Simulation summary

With PBEsol, with HSE06's band energies, we obtain for TbZnPO [P4/nmm] a weighted electron mobility, the mobility times the density-of-states mass to the power 3/2 of 27 cm²/(V s) and an electron mobility along c, where the crystal is tetragonal, trigonal or hexagonal of 30 cm²/(V s).